Q: What does r2SCAN+rVV10 give for Ba2CuAl (R3m, No. 160)?
A: The out-of-plane distance between a layer's outermost nuclei is 4.15 Å, the monolayer strain on release from the crystal is 2.2 %, the interlayer distance in the bulk crystal is 8.76 Å and the nearest atom-pair distance across the interlayer gap is 5.05 Å.